| Crystal | Symmetry | Theory | Calculated band gap [eV] |
|---|---|---|---|
| tetragonal Na2LiVO4 | I-42m | hybrid DFT (HSE06) | 5.43 |
| CdTiTeO6 | P312 | r2SCAN+rVV10 | 2.60 |